DFT results

crystal	symmetry	method	result
Nd$_3$FeO$_6$	Cmc2$_1$	r2SCAN	cell volume (40 atoms) 599.2 Å³; volume per atom 14.98 Å³
K$_3$BAs$_2$	C2/c	r²SCAN+rVV10	unit cell volume 726.7 Å³; number of atoms in the cell 24; volume per atom 30.28 Å³
V$_2$MoTe$_6$	C2/m	LDA	unit cell volume (18 atoms) 430.7 Å³
SrCu$_6$As$_4$	I4/mmm	r2SCAN	unit cell volume (Z = 2) 367.8 Å³